Cu2CdSiS2Se2 [C2], Ga substituting for Cd, 1 in 4
functional: HSE06
calculated largest energy gap near the Fermi level: 0.451 eV
calculated gap between the highest occupied and lowest unoccupied levels: 0.000 eV

LaNiRhGaSb [P4/nmm]
functional: r2SCAN
product of resistivity and electron mean free path along the least favourable axis: 34.4 ×10⁻¹⁶ Ω m²

low-temperature La2WO6, Zr_La, 4a (0.07, 0.08, 0.92), allowed μi giving the lowest defect ΔHf
functional: r2SCAN with HSE06 band edges
remark: further charges may be stable
formation energy with the Fermi level at midgap: -0.30 eV

Hf4Fe2Sn5 [P2/m]
functional: r2SCAN
unscreened plasma frequency: 3.27 eV
root-mean-square Fermi velocity: 4.52 ×10⁵ m/s
figure of merit ρ0λ: 22.1 ×10⁻¹⁶ Ω m²
smallest intraband plasma frequency: 2.50 eV
Drude plasma energy (maximum over directions): 4.30 eV
figure of merit ρλ along the optimal transport axis: 13.9 ×10⁻¹⁶ Ω m²

wilhelmkleinite (ZnFe2(AsO4)2(OH)2), (011)-oriented surface, top layer 0.5 H (out of OH), then a half-occupied layer of O, a half-occupied layer of Zn, a half-occupied layer of O, OH0.5 (out of OH), FeO, H, O, O, As, O, O, O, Fe and O, from the bulk band edges
functional: r2SCAN+U
surface ionization potential (IP): 7.2 eV

CoNi5Zn4 [P4/mmm]
functional: r2SCAN
product of resistivity and electron mean free path along the least favourable axis: 11.0 ×10⁻¹⁶ Ω m²
spin polarization P of the electric current: 53 %

LaMoO4F [P21/c]
functional: r2SCAN
compression modulus: 70 GPa

KYTe2 [P-3m1]
functional: HSE06
calculated Eg: 2.1 eV

Ba3Sc4O9 [P6_3/m]
functional: r2SCAN
magnetic moment: 0.0 μB per atom

Fe8Si2B3 [Pmmn]
functional: r2SCAN
product of resistivity and electron mean free path along the least favourable axis: 28.8 ×10⁻¹⁶ Ω m²
spin polarization P of the electric current: 35 %

InBiTeSe [P3m1], periodic 3/3 multilayer
functional: r2SCAN
crystal density: 7.080 g/cm³
mean nearest-neighbor separation: 3.091 Å
lattice parameter a: 4.418 Å
lattice constant c: 22.08 Å
average bond length from Te to its 6 closest atoms: 3.220 Å
average bond length from Se to its 6 closest atoms: 3.076 Å

V5NiPt4 [P4/mmm]
functional: r2SCAN
remark: metallic, and in good metals electrons carry most of the heat
Pugh's ratio B/G: 1.74
vl: 5.35 km/s
transverse sound velocity: 3.05 km/s
mean sound speed: 3.39 km/s
characteristic Debye temperature Θ: 421 K
κ_min: 1.1 W m⁻¹ K⁻¹

Al0.625Ga0.375N/Al0.9375Ga0.0625N on AlN(0001)
functional: HSE06 + spin-orbit coupling
remark: this method failed a lab check: barrier for holes
VBO (Al0.625Ga0.375N relative to Al0.9375Ga0.0625N): 0.275 eV

Lu2MgSe4 [Fd-3m]
functional: r2SCAN
crystal density: 6.08 g/cm³
formation energy ΔEcp relative to the most competing phases: -8 meV per atom
E_coh: 4.85 eV/atom

Sn2Ge3C [P3m1]
functional: r2SCAN
mean density of states in a window of roughly ±0.2 eV centred on EF: 0.099 states/eV per atom

Mg2CdZnO4 [I-42m], F on O's site, in the growth that favours it most
functional: r2SCAN with HSE06 band edges
formation energy with the Fermi level at midgap: -0.28 eV